First-principles data

According to r²SCAN, Sm3ZnC in Pm-3m has a conventional cell volume of 125.2 Å³, a number of formula units Z of 1 and a volume per atom of 25.05 Å³.

According to r²SCAN, Ti3BO in R-3m has a conventional cell volume (hexagonal axes) of 350.4 Å³, a number of formula units Z of 6 and a volume per atom of 11.68 Å³.